{"compound": "Rb2WBr4Cl2", "space_group": "C2/m", "method": "r2SCAN+U+rVV10", "main component V_zz of the EFG tensor at Br [×10²¹ V/m²]": 28.6, "asymmetry parameter of the electric field gradient at Br": 0.18, "modulus of the bromine nuclear quadrupole coupling e²Qq/h [MHz]": 213, "highest nuclear quadrupole resonance frequency of bromine [MHz]": 107, "main component V_zz of the EFG tensor at Cl [×10²¹ V/m²]": 11.1, "asymmetry parameter of the electric field gradient at Cl": 0.47}
{"compound": "Y2Rh3Cu", "space_group": "R-3m", "method": "r²SCAN", "main component V_zz of the EFG tensor at Y [×10²¹ V/m²]": 0.02, "main component V_zz of the EFG tensor at Rh [×10²¹ V/m²]": -7.75, "asymmetry parameter of the electric field gradient at Rh": 0.64, "main component V_zz of the EFG tensor at Cu [×10²¹ V/m²]": -3.94, "asymmetry parameter of the electric field gradient at Cu": 0.00, "modulus of the copper nuclear quadrupole coupling e²Qq/h [MHz]": 21.0}
{"compound": "Hf6RuTe2", "space_group": "P-62m", "method": "r²SCAN", "main component V_zz of the EFG tensor at Ru [×10²¹ V/m²]": 16.5, "asymmetry parameter of the electric field gradient at Ru": 0.00, "modulus of the ruthenium nuclear quadrupole coupling e²Qq/h [MHz]": 184, "highest nuclear quadrupole resonance frequency of ruthenium [MHz]": 55.1, "main component V_zz of the EFG tensor at Te [×10²¹ V/m²]": -11.2, "asymmetry parameter of the electric field gradient at Te": 0.00}
{"compound": "Sr2Ca(BO3)2", "space_group": "C2/m", "method": "r²SCAN", "main component V_zz of the EFG tensor at Sr [×10²¹ V/m²]": 3.76, "asymmetry parameter of the electric field gradient at Sr": 0.02, "modulus of the strontium nuclear quadrupole coupling e²Qq/h [MHz]": 27.7, "highest nuclear quadrupole resonance frequency of strontium [MHz]": 4.62, "main component V_zz of the EFG tensor at Ca [×10²¹ V/m²]": -2.75, "asymmetry parameter of the electric field gradient at Ca": 0.29}
{"compound": "Cr2Ir", "space_group": "Fd-3m", "method": "r²SCAN", "main component V_zz of the EFG tensor at Cr [×10²¹ V/m²]": -6.43, "asymmetry parameter of the electric field gradient at Cr": 0.00, "modulus of the chromium nuclear quadrupole coupling e²Qq/h [MHz]": 23.3, "highest nuclear quadrupole resonance frequency of chromium [MHz]": 11.7, "main component V_zz of the EFG tensor at Ir [×10²¹ V/m²]": 0.00}
{"compound": "MgCr2O2(PO4)2", "space_group": "Fddd", "method": "r2SCAN+U", "main component V_zz of the EFG tensor at Mg [×10²¹ V/m²]": 2.28, "asymmetry parameter of the electric field gradient at Mg": 0.17, "modulus of the magnesium nuclear quadrupole coupling e²Qq/h [MHz]": 11.0, "highest nuclear quadrupole resonance frequency of magnesium [MHz]": 3.27, "main component V_zz of the EFG tensor at Cr [×10²¹ V/m²]": -11.0, "asymmetry parameter of the electric field gradient at Cr": 0.27}
{"compound": "KRaY(BO3)2", "space_group": "R3m", "method": "r²SCAN", "main component V_zz of the EFG tensor at K [×10²¹ V/m²]": 4.04, "asymmetry parameter of the electric field gradient at K": 0.00, "modulus of the potassium nuclear quadrupole coupling e²Qq/h [MHz]": 5.88, "highest nuclear quadrupole resonance frequency of potassium [MHz]": 2.94, "main component V_zz of the EFG tensor at Ra [×10²¹ V/m²]": 25.5, "asymmetry parameter of the electric field gradient at Ra": 0.00}
{"compound": "ordered Rb0.25K0.75H", "space_group": "I4/mmm", "method": "r²SCAN", "main component V_zz of the EFG tensor at Rb [×10²¹ V/m²]": 1.60, "asymmetry parameter of the electric field gradient at Rb": 0.00, "modulus of the rubidium nuclear quadrupole coupling e²Qq/h [MHz]": 5.15, "highest nuclear quadrupole resonance frequency of rubidium [MHz]": 2.58}
{"compound": "Nb2Pd9Cu", "space_group": "P4/mmm", "method": "r²SCAN", "main component V_zz of the EFG tensor at Cu [×10²¹ V/m²]": 0.95, "asymmetry parameter of the electric field gradient at Cu": 0.00, "modulus of the copper nuclear quadrupole coupling e²Qq/h [MHz]": 5.07, "highest nuclear quadrupole resonance frequency of copper [MHz]": 2.54}
{"compound": "CaRh2IrC", "space_group": "P4/mmm", "method": "r²SCAN", "main component V_zz of the EFG tensor at Ca [×10²¹ V/m²]": 0.90, "asymmetry parameter of the electric field gradient at Ca": 0.00, "modulus of the calcium nuclear quadrupole coupling e²Qq/h [MHz]": 0.888, "highest nuclear quadrupole resonance frequency of calcium [MHz]": 0.190}
{"compound": "ZrPd15Sn4", "space_group": "P4/mmm", "method": "r²SCAN", "main component V_zz of the EFG tensor at Zr [×10²¹ V/m²]": 0.88, "asymmetry parameter of the electric field gradient at Zr": 0.00, "modulus of the zirconium nuclear quadrupole coupling e²Qq/h [MHz]": 3.74, "highest nuclear quadrupole resonance frequency of zirconium [MHz]": 1.12}
{"compound": "SrRhCuSi2", "space_group": "I-4m2", "method": "r²SCAN", "main component V_zz of the EFG tensor at Cu [×10²¹ V/m²]": 1.49, "asymmetry parameter of the electric field gradient at Cu": 0.00, "modulus of the copper nuclear quadrupole coupling e²Qq/h [MHz]": 7.92, "highest nuclear quadrupole resonance frequency of copper [MHz]": 3.96, "main component V_zz of the EFG tensor at Si [×10²¹ V/m²]": 2.61, "asymmetry parameter of the electric field gradient at Si": 0.84}